Simulation summary

crystal & symmetry & case & theory & calculated band gap [eV] \\
\hline
Zn6NbZr & P4/mmm, #123 & - & r2SCAN & 0.00 \\
C4H20B4Cl2N2O6 & P-1, #2 & at 0.5 GPa & r2SCAN+D3(BJ) & 4.32 \\
LaSc3N4 & P-43m & - & MN15 & 4.58 \\
CuTe & P4/nmm, #129 & - & HSE06 & 0.00 \\
LiSr3FeO6 & R-3c & - & HSE06 & 2.73 \\
AgAlGeS4 & I-4 & - & HSE06 & 3.26 \\
PdPt6Zn & P4/mmm & - & r2SCAN & 0.00 \\
CoMo5Ta6 & Immm, #71 & (001) facet, 6.7 Å film & r2SCAN & 0.00 \\